Computed values

1. Zn6S5O (Pm): r²SCAN cell volume V (Z = 1) 217.5 Å³
2. lithium scandium tetrafluoride (R-3m): PET-OMat-S (machine-learned potential) conventional cell volume (hexagonal axes) 207.4 Å³, number of formula units Z 3, volume per atom 11.52 Å³
3. BaAu2As2 (C2/m): r²SCAN cell volume (20 atoms) 488.2 Å³
4. Ba4SiAs4 (P-43n): r2SCAN+rVV10 unit cell volume 2366 Å³, number of atoms in the cell 72